Computed values

beta-gallium selenide (P63/mmc), uniaxial [1-100] strain of +1.5%; PET-OMat-S+D3(BJ) (machine-learned potential); energy relative to the unstrained cell: 1.405 meV/atom; uniaxial stress, positive in tension: 1.207 GPa
MgCdS2 (P-4m2), -3.6% biaxial strain in the (001) plane, other dimensions held; BLYP; energy relative to the unstrained cell: 25.48 meV/atom; mean in-plane stress, positive in tension: -4.541 GPa